Calculated properties

We ran r2SCAN on Y₂RhSnSi [C2/m, no. 12] and found that its unscreened plasma energy of free electrons is 2.37 eV, its least unscreened plasma energy over polarisations is 1.79 eV, its lowest plasmon is 15.37 eV, its sunlight absorbed by an opaque piece is 52 %, its daylight through a 10 nm film is 29 % and its width of hyperbolic range is 0.00 eV. When La2ScNiIr2Sn3 [Amm2] is calculated with r2SCAN, the unscreened plasma energy of free electrons is 2.75 eV, the least unscreened plasma energy over polarisations is 2.31 eV, the lowest plasmon is 14.10 eV, the sunlight absorbed by an opaque piece is 46 %, the daylight through a 10 nm film is 21 % and the width of hyperbolic range is 0.00 eV. When FePd₂Au₂ [I4/mmm, no. 139] is calculated with r2SCAN, the unscreened plasma energy of free electrons is 5.24 eV, the least unscreened plasma energy over polarisations is 5.09 eV, the plasmonic quality −ε1/ε2 at 633 nm is 0.69, the sunlight absorbed by an opaque piece is 31 %, the daylight through a 10 nm film is 27 % and the width of hyperbolic range is 0.00 eV. We ran r2SCAN on TaVPt6 [P4/mmm] and found that its unscreened plasma energy of free electrons is 2.65 eV, its least unscreened plasma energy over polarisations is 2.48 eV, its sunlight absorbed by an opaque piece is 41 %, its daylight through a 10 nm film is 12 %, its width of hyperbolic range is 0.00 eV and its mean interband ε2 from 800 to 2500 nm is 36. When ordered Mg₁.₅Hg₀.₅Pt [P4/mmm, no. 123] is calculated with r2SCAN, the unscreened plasma energy of free electrons is 7.20 eV, the least unscreened plasma energy over polarisations is 6.77 eV, the plasmonic quality −ε1/ε2 at 633 nm is 1.2, the sunlight absorbed by an opaque piece is 22 %, the daylight through a 10 nm film is 29 % and the width of hyperbolic range is 0.00 eV. We ran r2SCAN on RuCu₃Zn₄ [P4/mmm, no. 123] and found that its unscreened plasma energy of free electrons is 4.88 eV, its least unscreened plasma energy over polarisations is 4.73 eV, its lowest plasmon is 13.99 eV, its plasmonic quality −ε1/ε2 at 633 nm is 0.23, its sunlight absorbed by an opaque piece is 36 % and its daylight through a 10 nm film is 22 %. When Y₂Au₂Al [P4/mbm, no. 127] is calculated with r2SCAN, the unscreened plasma energy of free electrons is 4.44 eV, the least unscreened plasma energy over polarisations is 3.82 eV, the lowest plasmon is 11.16 eV, the plasmonic quality −ε1/ε2 at 633 nm is 0.81, the sunlight absorbed by an opaque piece is 37 % and the daylight through a 10 nm film is 36 %. We ran r2SCAN on TiZn₂Ga [P4/mmm, no. 123] and found that its unscreened plasma energy of free electrons is 4.78 eV, its least unscreened plasma energy over polarisations is 4.37 eV, its lowest plasmon is 14.85 eV, its sunlight absorbed by an opaque piece is 49 %, its daylight through a 10 nm film is 24 % and its width of hyperbolic range is 0.00 eV.